r2SCAN predicts that MnTe (space group I4̄m2, no. 119) has a magnetic moment of 0.00 μB per formula unit.
LDA+U gives Cu₂Co₂TeO₆ (space group C2/m, no. 12) (remark: another spin order may be lower) a magnetic moment per formula unit of 6.00 μB.
r2SCAN+U predicts that Ni₂MnF₆ (space group P4₂/mnm, no. 136) has a net magnetic moment per formula unit of 0.00 μB.
r2SCAN+rVV10 gives NaSc₂I₆ (space group P312, no. 149) a net magnetic moment per formula unit of 0.00 μB.
PBEsol gives AlB2-type MnB₂ (remark: not the ground state) a net magnetic moment of 1.72 μB/formula unit.
r2SCAN+rVV10 predicts that RbAm₂Cl₆ (space group P3̄1m, no. 162) has a total spin moment per formula unit of 13.00 μB.
r2SCAN+rVV10 predicts that Tl₃YPu₂S₆ (space group C2/m, no. 12) has a magnetic moment of 0.00 μB per formula unit.
r2SCAN predicts that Ti₃TaNbC₄N (space group Cm, no. 8) has a magnetic moment per formula unit of 0.00 μB.
r2SCAN predicts that Mn4Fe3ZnC2 (space group Pmmm) has a total spin moment of 11.84 μB per formula unit.
r2SCAN gives Mo₃N₂ (space group R3̄m, no. 166) a total magnetic moment per formula unit of 0.00 μB.
MGGAC predicts that YUO₄ (space group P4/mmm, no. 123) has a magnetic moment per formula unit of 1.00 μB.
LDA+U predicts that SrReTeO6 (space group P312) (remark: another spin order may be lower) has a magnetic moment of 1.04 μB per formula unit.
HSE06 predicts that Y₄Co₃Ga (space group Pmm2, no. 25) has a total magnetic moment of 2.37 μB per formula unit.
PBEsol gives Ir3Co2 (space group I4/mmm) (remark: another spin order may be lower) a total spin moment of 2.09 μB per formula unit.
r2SCAN predicts that Co₃Pd (space group Pmmn, no. 59) (remark: another spin order may be lower) has a magnetic moment of 5.88 μB/formula unit.
r2SCAN+U predicts that NaTlPuF₆ (space group P3̄1c, no. 163) has a total magnetic moment of 4.00 μB/formula unit.
r2SCAN gives Cs₃OsO₅ (space group Cmcm, no. 63) a total spin moment of 0.00 μB/formula unit.
PBEsol+SOC gives Eu2Cu2In (space group Immm) (remark: another spin order may be lower) a total magnetic moment per formula unit of 13.79 μB.
vdW-DF-cx predicts that Co₂FeAl (space group I4/mmm, no. 139) has a magnetic moment per formula unit of 4.95 μB.
r2SCAN gives Y₂Al₅C₅ (space group R3m, no. 160) a total magnetic moment per formula unit of 0.00 μB.
r2SCAN gives MnIrSi (space group P-62m) a net moment of 3.95 μB/formula unit.
r2SCAN+U predicts that FeAlO₃ (space group R3c, no. 161) has a magnetic moment per formula unit of 0.00 μB.
HSE06 predicts that Sr₂Hf₃O₈ (space group C2/m, no. 12) has a net magnetic moment of 0.00 μB per formula unit.
r2SCAN gives YAgV2O6 (space group Pmn21) a total spin moment of 0.00 μB/formula unit.